* orthorhombic GeB$_4$O$_7$ (No. 31): DFT-r2SCAN frequency of the highest phonon mode 1361 cm^-1, ω$_{LO}$,max at Γ 1361 cm^-1, mean phonon frequency 645 cm^-1, Debye temperature from the mean phonon frequency 1238 K, largest frequency gap in the phonon band structure 0 cm^-1, zero-point vibrational energy (ZPVE) 120.0 meV per atom
* LiMgVO4 (Cmcm): DFT-r2SCAN frequency of the highest phonon mode 985 cm^-1, ω$_{LO}$,max at Γ 985 cm^-1, mean phonon frequency 415 cm^-1, Debye temperature from the mean phonon frequency 796 K, largest frequency gap in the phonon band structure 173 cm^-1, zero-point vibrational energy (ZPVE) 77.2 meV per atom
* CuCrF6 (R-3): r2SCAN+U frequency of the highest phonon mode 678 cm^-1, ω$_{LO}$,max at Γ 678 cm^-1, mean phonon frequency 316 cm^-1, Debye temperature from the mean phonon frequency 606 K, largest frequency gap in the phonon band structure 0 cm^-1, zero-point vibrational energy (ZPVE) 58.7 meV per atom
* monoclinic MnNb$_2$S$_6$ (No. 12): r2SCAN+rVV10 (remark: may be too low, without LO-TO splitting) frequency of the highest phonon mode 422 cm^-1
* trigonal strontium arsenide (No. 164): r2SCAN+rVV10 frequency of the highest phonon mode 202 cm^-1, ω$_{LO}$,max at Γ 202 cm^-1, mean phonon frequency 113 cm^-1, Debye temperature from the mean phonon frequency 217 K, largest frequency gap in the phonon band structure 0 cm^-1, zero-point vibrational energy (ZPVE) 21.1 meV per atom
* Ba3Mg2As4 (C2/m): r2SCAN+rVV10 (remark: may be too low, without LO-TO splitting) frequency of the highest phonon mode 289 cm^-1
* Cu3(OH)2F4 (P21/c): DFT-r2SCAN frequency of the highest phonon mode 3413 cm^-1, ω$_{LO}$,max at Γ 3413 cm^-1, mean phonon frequency 552 cm^-1, Debye temperature from the mean phonon frequency 1060 K, largest frequency gap in the phonon band structure 2269 cm^-1, zero-point vibrational energy (ZPVE) 102.7 meV per atom
* tetragonal Sc$_4$ZrN$_4$ (No. 87): DFT-r2SCAN frequency of the highest phonon mode 572 cm^-1, mean phonon frequency 348 cm^-1, Debye temperature from the mean phonon frequency 668 K, largest frequency gap in the phonon band structure 40 cm^-1, zero-point vibrational energy (ZPVE) 64.8 meV per atom, specific heat c$_v$ at 298 K 0.537 J/g·K